Simulation summary

LiCdBO3 (space group P-1)
functional: HSE06+D3
unit-cell volume: 128.0 Å³
number of formula units Z: 2

Cu$_2$InAlSSe$_3$ (space group P1)
functional: HSE06
unit cell volume: 180.0 Å³
number of atoms in the cell: 8

Na2AgScI6 (space group R3)
functional: r2SCAN+rVV10
unit cell volume (hexagonal axes): 1080 Å³
number of formula units Z: 3

CdIn$_2$SnO$_6$ (space group P$\bar{6}$m2)
functional: PBE
conventional cell volume (10 atoms): 144.3 Å³